Calculated properties

Task: estimate the DFT (r2SCAN) result for AgCu₂PS₄ in Pmn2₁.
Answer: max. k_t² 0.7 %, maximum longitudinal piezoelectric coefficient d33 3.3 pC/N, maximum longitudinal piezoelectric stress coefficient 0.29 C/m², maximum effective transverse piezoelectric coefficient e31,f 0.28 C/m², highest longitudinal piezoelectric g constant 38.7 mV m/N and maximum piezoelectric energy-harvesting FOM (e31,f)²/(ε_0ε_r) 0.9 GPa